Ag₂CrF₈ (P1̄, triclinic) by r2SCAN with spin–orbit coupling → orbital moment μL of Ag for spins parallel to [1 −0.13 0.12] 0.027 μ_B, orbital moment μL of Cr for spins parallel to [1 −0.13 0.12] -0.030 μ_B, orbital moment μL of Ag for spins parallel to [−0.29 −0.51 1] 0.064 μ_B, orbital moment μL of Cr for spins parallel to [−0.29 −0.51 1] -0.020 μ_B
Ti₃Co₂Ni (P4/mmm, tetragonal) by r2SCAN with spin–orbit coupling → mL(Co) with spins along the c direction 0.040 μ_B, local orbital moment on Co for spin quantisation along the a axis 0.040 μ_B
TlCrBr₄ (C2/c, monoclinic) by r2SCAN with spin–orbit coupling → m_orb(Cr) for M ∥ b 0.009 μ_B
Fr₂RbVF₆ (R3̄m, rhombohedral) by r2SCAN with spin–orbit coupling → mL(V) with spins along the c direction -0.025 μ_B